Calculated properties

Task: estimate the r²SCAN result for LaCuSn3 in I4mm.
Answer: net magnetic moment 0.00 μB/formula unit

Q: What does SCAN give for uvarovite garnet Cr₂Ca₃Si₃O₁₂ (remark: in its own antiferromagnetic order)?
A: The net magnetic moment is 0.00 μB/formula unit.

Q: What does r²SCAN give for trigonal Sn₃Ti₅C₃ in P3m1 (remark: the magnetic order is undecided)?
A: The net magnetic moment is 0.31 μB/formula unit.

Q: What does r2SCAN+U+rVV10 give for hexagonal perovskite NiBaO₃?
A: The net magnetic moment is 0.00 μB/formula unit.

Task: estimate the r2SCAN+U result for trigonal Mo₂Ba₂F₁₁ in P3₂.
Answer: net magnetic moment 5.00 μB/formula unit

Task: estimate the r²SCAN result for cubic Os₃ThC in Pm3̄m.
Answer: net magnetic moment 0.00 μB/formula unit

Task: estimate the r²SCAN result for orthorhombic Sn₂Pd₃Co₅Sr₄Ge₆ in Fmm2 (remark: doubtful; another spin order may be lower).
Answer: net magnetic moment 7.08 μB/formula unit

Task: estimate the r²SCAN result for trigonal Sn₂CuCo₉ in P3̄m1 (remark: another spin order may be lower).
Answer: net magnetic moment 14.49 μB/formula unit

Task: estimate the r2SCAN+rVV10 result for monoclinic Na₂Al₂P₂O₁₂S in Cc.
Answer: net magnetic moment 0.00 μB/formula unit

Task: estimate the r2SCAN+rVV10 result for orthorhombic Bi₂Ag₂Ca in Cmcm.
Answer: net magnetic moment 0.00 μB/formula unit